Computed values

Q: What does r2SCAN give for a neutral Ga monovacancy (V_Ga) in L21 GaCrCo₂ (gallium-rich environment)?
A: The E_form is 4.20 eV.

Q: What does r2SCAN give for a neutral Pt-on-Cu antisite in NbPt5Cu2 [C2/m] (32-atom cell, from the pure elements)?
A: The E_form is 0.52 eV.

Task: estimate the r2SCAN result for a neutral C vacancy in Ta2Nb4CN5 [P-6m2] (48-atom cell, from the pure elements).
Answer: E_form 2.25 eV

Task: estimate the r2SCAN result for a neutral Mg monovacancy (V_Mg) in MoMgF₆ [R-3] (32-site supercell, all Δμ = 0 relative to the elemental phases) (remark: doubtful: it relaxed to a cell whose proportions differ from the given one's by over 8%).
Answer: E_form 6.23 eV